Computed values

Compound; Functional; Remark; Result
amorphous Co0.61Fe0.05B0.34; DFT (r2SCAN); a learned potential made the glass; "harmonic phonon specific heat at 100 K 0.214 J/(g K); harmonic phonon specific heat at 150 K 0.323 J/(g K); harmonic phonon specific heat at 200 K 0.397 J/(g K); harmonic phonon specific heat at 250 K 0.446 J/(g K); harmonic phonon specific heat at 300 K 0.480 J/(g K); harmonic phonon specific heat at 400 K 0.521 J/(g K)"
amorphous Ga0.5In0.27Sn0.23O1.61; r2SCAN+rVV10; a learned potential made the glass; "harmonic phonon specific heat at 500 K 0.490 J/(g K); harmonic phonon specific heat at 600 K 0.506 J/(g K)"
amorphous La0.64Hf0.3Zr0.06O1.68; r2SCAN+rVV10; a learned potential made the glass; "harmonic phonon specific heat at 100 K 0.153 J/(g K); harmonic phonon specific heat at 150 K 0.217 J/(g K); harmonic phonon specific heat at 200 K 0.262 J/(g K); harmonic phonon specific heat at 250 K 0.293 J/(g K); harmonic phonon specific heat at 300 K 0.314 J/(g K); harmonic phonon specific heat at 400 K 0.340 J/(g K)"
amorphous silicon-carbon (50 at.% Si and 50 at.% C, 2.86 g/cc); r2SCAN+rVV10; a learned potential made the glass; "harmonic phonon specific heat at 100 K 0.155 J/(g K); harmonic phonon specific heat at 150 K 0.325 J/(g K); harmonic phonon specific heat at 200 K 0.489 J/(g K); harmonic phonon specific heat at 250 K 0.629 J/(g K); harmonic phonon specific heat at 300 K 0.743 J/(g K); harmonic phonon specific heat at 400 K 0.904 J/(g K)"
amorphous In2O3-ZnO-Ga2O3-Al2O3 (molar ratio 21.9:43.8:20.3:14.1); r2SCAN+rVV10; a learned potential made the glass; "harmonic phonon specific heat at 100 K 0.201 J/(g K); harmonic phonon specific heat at 150 K 0.295 J/(g K); harmonic phonon specific heat at 200 K 0.369 J/(g K); harmonic phonon specific heat at 250 K 0.425 J/(g K); harmonic phonon specific heat at 300 K 0.466 J/(g K); harmonic phonon specific heat at 400 K 0.520 J/(g K)"
amorphous Si69Al31 oxynitride with 40% N; r2SCAN+rVV10; a learned potential made the glass; "harmonic phonon specific heat at 500 K 0.977 J/(g K); harmonic phonon specific heat at 600 K 1.04 J/(g K)"
amorphous Ge0.5Te0.15S0.35; r2SCAN+rVV10; a learned potential made the glass; "harmonic phonon specific heat at 100 K 0.238 J/(g K); harmonic phonon specific heat at 150 K 0.293 J/(g K); harmonic phonon specific heat at 200 K 0.323 J/(g K); harmonic phonon specific heat at 250 K 0.339 J/(g K); harmonic phonon specific heat at 300 K 0.349 J/(g K); harmonic phonon specific heat at 400 K 0.359 J/(g K)"
amorphous Al59P23Si18 oxide; r2SCAN+rVV10; a learned potential made the glass; "harmonic phonon specific heat at 500 K 0.983 J/(g K); harmonic phonon specific heat at 600 K 1.04 J/(g K)"
amorphous silicon lanthanum oxynitride (La/(Si+La) = 0.34, N/(N+O) = 0.26); r2SCAN+rVV10; a learned potential made the glass; "harmonic phonon specific heat at 100 K 0.190 J/(g K); harmonic phonon specific heat at 150 K 0.283 J/(g K); harmonic phonon specific heat at 200 K 0.359 J/(g K); harmonic phonon specific heat at 250 K 0.421 J/(g K); harmonic phonon specific heat at 300 K 0.472 J/(g K); harmonic phonon specific heat at 400 K 0.546 J/(g K)"
amorphous In67Zn33 oxide; r2SCAN+rVV10; a learned potential made the glass; "harmonic phonon specific heat at 500 K 0.446 J/(g K); harmonic phonon specific heat at 600 K 0.457 J/(g K)"
amorphous Ni–W–B (50 at.% Ni, 20 at.% W and 30 at.% B); DFT (r2SCAN); a learned potential made the glass; "harmonic phonon specific heat at 100 K 0.155 J/(g K); harmonic phonon specific heat at 150 K 0.215 J/(g K); harmonic phonon specific heat at 200 K 0.255 J/(g K); harmonic phonon specific heat at 250 K 0.282 J/(g K); harmonic phonon specific heat at 300 K 0.300 J/(g K); harmonic phonon specific heat at 400 K 0.322 J/(g K)"
amorphous Si0.67Ti0.2Li0.13O1.805; r2SCAN+rVV10; a learned potential made the glass; "harmonic phonon specific heat at 500 K 0.971 J/(g K); harmonic phonon specific heat at 600 K 1.03 J/(g K)"
amorphous Zn0.62Ge0.3In0.08O1.34; r2SCAN+rVV10; a learned potential made the glass; "harmonic phonon specific heat at 500 K 0.562 J/(g K); harmonic phonon specific heat at 600 K 0.580 J/(g K)"
amorphous W0.59Mo0.33Ta0.08; DFT (r2SCAN); "a learned potential made the glass; some cells are partly ordered"; "harmonic phonon specific heat at 500 K 0.159 J/(g K); harmonic phonon specific heat at 600 K 0.159 J/(g K)"
amorphous Fe0.57Ta0.2B0.23; DFT (r2SCAN); a learned potential made the glass; "harmonic phonon specific heat at 500 K 0.329 J/(g K); harmonic phonon specific heat at 600 K 0.335 J/(g K)"
amorphous hafnium aluminum scandium oxynitride (Al/(Hf+Al+Sc) = 0.25, Sc/(Hf+Al+Sc) = 0.15, N/(N+O) = 0.5); r2SCAN+rVV10; a learned potential made the glass; "harmonic phonon specific heat at 100 K 0.124 J/(g K); harmonic phonon specific heat at 150 K 0.188 J/(g K); harmonic phonon specific heat at 200 K 0.241 J/(g K); harmonic phonon specific heat at 250 K 0.282 J/(g K); harmonic phonon specific heat at 300 K 0.313 J/(g K); harmonic phonon specific heat at 400 K 0.353 J/(g K)"
amorphous Co0.6Al0.19Si0.07B0.14; DFT (r2SCAN); a learned potential made the glass; "harmonic phonon specific heat at 500 K 0.535 J/(g K); harmonic phonon specific heat at 600 K 0.545 J/(g K)"
amorphous Ti0.38Zr0.34Ta0.28O2.14; r2SCAN+rVV10; a learned potential made the glass; "harmonic phonon specific heat at 500 K 0.514 J/(g K); harmonic phonon specific heat at 600 K 0.533 J/(g K)"
amorphous Ge0.27Si0.24Te0.23Se0.26; r2SCAN+rVV10; a learned potential made the glass; "harmonic phonon specific heat at 500 K 0.317 J/(g K); harmonic phonon specific heat at 600 K 0.320 J/(g K)"
amorphous Ge0.23Sb0.23Te0.25Se0.29; r2SCAN+rVV10; a learned potential made the glass; "harmonic phonon specific heat at 500 K 0.247 J/(g K); harmonic phonon specific heat at 600 K 0.248 J/(g K)"
amorphous Hf0.73Y0.27O1.865; r2SCAN+rVV10; a learned potential made the glass; "harmonic phonon specific heat at 500 K 0.350 J/(g K); harmonic phonon specific heat at 600 K 0.360 J/(g K)"
amorphous Si0.94Zr0.06O2; r2SCAN+rVV10; a learned potential made the glass; "harmonic phonon specific heat at 100 K 0.252 J/(g K); harmonic phonon specific heat at 150 K 0.394 J/(g K); harmonic phonon specific heat at 200 K 0.514 J/(g K); harmonic phonon specific heat at 250 K 0.614 J/(g K); harmonic phonon specific heat at 300 K 0.700 J/(g K); harmonic phonon specific heat at 400 K 0.830 J/(g K)"
amorphous hafnium aluminum oxynitride (Al/(Hf+Al) = 0.43, N/(N+O) = 0.5); r2SCAN+rVV10; a learned potential made the glass; "harmonic phonon specific heat at 500 K 0.389 J/(g K); harmonic phonon specific heat at 600 K 0.405 J/(g K)"
amorphous Zn0.8Si0.2O1.2; r2SCAN+rVV10; a learned potential made the glass; "harmonic phonon specific heat at 100 K 0.248 J/(g K); harmonic phonon specific heat at 150 K 0.350 J/(g K); harmonic phonon specific heat at 200 K 0.428 J/(g K); harmonic phonon specific heat at 250 K 0.487 J/(g K); harmonic phonon specific heat at 300 K 0.532 J/(g K); harmonic phonon specific heat at 400 K 0.591 J/(g K)"